Q: What does DFT (PBEsol) give for Ba2 Cd1 O3 (Immm)?
A: The speed of sound (shear waves, polycrystal) is 2.258 km s⁻¹ and the ΘD (elastic) is 285.4 K.

Q: What does DFT (r2SCAN) give for Mg1 O1 Sc3 (Cm)?
A: The C44 is 39.7 GPa, the C55 is 36.1 GPa, the C66 is 57.4 GPa, the C15 is 28.3 GPa, the C25 is -17.8 GPa and the C35 is 7.0 GPa.

Q: What does DFT (PBEsol) give for Ga6 In1 P7 (R3m)?
A: The lowest optical-branch frequency at the BZ center (negative for an imaginary mode) is 39.88 cm⁻¹.

Q: What does DFT (r2SCAN) give for a (001)-oriented Mg1 Mo3 S4 surface (P-1) (outermost layer MgS, subsurface S)?
A: The shift of the outer S atoms toward the vacuum, relative to the slab midplane is -0.04 Å and the shift of the outer Mg atoms toward the vacuum, relative to the slab midplane is -1.71 Å.

Task: estimate the r2SCAN+U result for MnCrO4 (manganese chromate) (P2/c).
Answer: net magnetic moment μ 0.83 μB/atom
Experimentally, Mn0.5Cr0.5O2 (alloy, orthorhombically distorted rutile, CaCl2 type, Pnnm) has a saturation moment per atom of 0.107 μB.

Q: What does MACE-MPA-0 (machine-learned potential) give for As1 Ca1 Cu1 (I41md)?
A: The V/N is 20.6 Å3/atom.

Q: What does DFT (r2SCAN) give for Ba1 F6 Pb1 Sr1 (Imm2) (+1% uniaxial strain along [100])?
A: The calculated minimum direct energy gap is 5.758 eV.

Task: estimate the DFT (r2SCAN) result for Cd1 P2 Sr2 (Cmc21).
Answer: harmonic average of the effective mass of holes over crystal directions 0.383 m_e

Task: estimate the DFT (r2SCAN) result for Al1 Cu4 Zr1 (F-43m).
Answer: B0 149 GPa

Task: estimate the PET-MAD-S 1.6+D3(BJ) (machine-learned potential) result for epsilon-iron monosilicide (+1.5% uniaxial strain along [110]).
Answer: V/N 10.6 Å3/atom

Task: estimate the DFT (r2SCAN) result for Sr2Ir4SbAs3 (P-4m2).
Answer: mean atoms-in-molecules (AIM) charge on Sr 1.40 e, mean atoms-in-molecules (AIM) charge on Ir -0.78 e, mean atoms-in-molecules (AIM) charge on Sb 0.55 e and mean atoms-in-molecules (AIM) charge on As -0.08 e

Q: What does DFT (r2SCAN) give for Ga1 Mg14 Zn1 (P-6m2)?
A: The real part of the dielectric constant at a wavelength of 633 nm is -35 and the optical dielectric constant (imaginary part, 633 nm) is 14.

Task: estimate the r2SCAN+rVV10 result for Pd1 S6 Ti2 (P-1).
Answer: calculated band gap 0.51 eV

Task: estimate the DFT (r2SCAN) result for Fe1 Ga2 S1 Se3 (P1).
Answer: calculated band gap 0.62 eV

Q: What does PET-OMat-S (machine-learned potential) give for Ba1 Cu2 P2 (I4/mmm) (+3.6% biaxial strain in the (100) plane, other dimensions held)?
A: The strain-induced change in total energy is 22.13 meV/atom and the average in-plane stress (σxx + σyy)/2 (tensile > 0) is 4.758 GPa.

Q: What does r2SCAN+rVV10 give for amorphous Si86Zr14 oxynitride with 56% N (remark: a learned potential made the glass)?
A: The high-frequency dielectric constant ε∞ is 3.64 and the relative permittivity εr (static) is 8.21.

Q: What does r2SCAN + spin-orbit coupling give for n-type conduction in β-lithium beryllium silicate?
A: The thermoelectric power (TEP) at 900 K with doping of 1e+18 per cubic centimetre is -564 μV/K, the thermoelectric power (TEP) at 900 K with doping of 1e+19 per cubic centimetre is -367 μV/K and the thermoelectric power (TEP) at 900 K with doping of 1e+20 per cubic centimetre is -181 μV/K.

Task: estimate the r2SCAN+rVV10 result for the (001) surface of KH11C6O2 (P-1).
Answer: surface semilocal IP 5.62 eV and semilocal electron affinity χ = E_vac − EC 0.31 eV

Q: What does hybrid DFT (HSE06) give for O12 Sc6 Ta1 (R-3)?
A: The calculated Eg (one spin channel) is 6.02 eV.

Task: estimate the DFT (r2SCAN) result for Ba1 Pb2 (P-3m1).
Answer: calculated band gap 0.00 eV

Task: estimate the DFT (r2SCAN) result for Cu3 S2 Se2 Ta1 (Cmm2) (at 600 K).
Answer: force from third-order IFCs as % of that from second-order IFCs at classical thermal displacements 27, Γ_4ph as a percentage of Γ_total for heat-carrying phonons 20 and percentage contribution of tunneling to thermal conductivity 4

Task: estimate the r2SCAN+U shifted to the HSE06 gap result for Mn1 O8 Rb1 S2 (C2/m).
Answer: refractive index n at 24° from [100] (λ = 589 nm) 1.59, n (λ = 589 nm, E at 26° to c) 1.78 and refractive index at 589 nm for light polarized at 16° to b 1.79

Task: estimate the MACE-MPA-0 (machine-learned potential) result for Ba2ZnGe (Amm2) (remark: without LO-TO splitting).
Answer: maximum zone-center phonon frequency (no LO-TO splitting) 148 cm⁻¹

Q: What does DFT (r2SCAN) give for Al2 Ba3 Sn2 (Immm)?
A: The hyperbolic spectral bandwidth Δ(ħω) is 0.19 eV and the average interband contribution to Im(ε) in the 800–2500 nm range is 9.3.

Q: What does DFT (PBEsol) give for a (010) film of ReFeP (about 8 Å thick, with Cr for the outermost Fe)?
A: The average nearest-neighbor distance is 2.266 Å, the vertical distance between the top and bottom atoms is 6.227 Å and the substituent–host NN distance in the slab is 2.374 Å.

Task: estimate the DFT (r2SCAN) result for Ba2ZnIn4Ga3 (P-4m2).
Answer: n(Ba 5p) per atom summed over filled states 5.9, barycentre of the filled part of the Ba 5p band referenced to the Fermi energy -13.86 eV, n(Zn 3d) per atom summed over filled states 10, barycentre of the filled part of the Zn 3d band referenced to the Fermi energy -7.37 eV, n(In 5s) per atom summed over filled states 1.2 and barycentre of the filled part of the In 5s band referenced to the Fermi energy -5.66 eV

Q: What does r2SCAN+rVV10 give for Ba2InGa2Sb4 (C2/m)?
A: The absorption cross section per particle volume (C_abs/V) for a small sphere immersed in water, 400 to 700 nm is 13 μm²/μm³ and the absorption cross section per particle volume (C_abs/V) for a small sphere immersed in water, 700 to 1350 nm is 6.2 μm²/μm³.

Q: What does hybrid DFT (HSE06) give for Se2 Te1 Th1 (P21/m)?
A: The calculated band gap is 1.08 eV.

Task: estimate the hybrid DFT (HSE06) result for H6 Li1 Mn1 Tl2 (P-3m1).
Answer: net magnetic moment μ 0.20 μB/atom

Task: estimate the r2SCAN+rVV10 result for MoS2 (0001) [P63/mmc] on CuInS2 (101) [I-42d].
Answer: work of separation (WoS) 0.25 J m-2, minimum interfacial distance 2.30 Å and interfacial dipole -0.23 eV

Q: What does rev-vdW-DF2 give for S6 Sn2 Ti1 (C2/m)?
A: The lowest optical-branch frequency at the BZ center (negative for an imaginary mode) is -112.7 cm⁻¹.

Task: estimate the optB88-vdW result for Nb1 Ru1 Ta1 W1 (P4mm).
Answer: formation enthalpy -0.25 eV/atom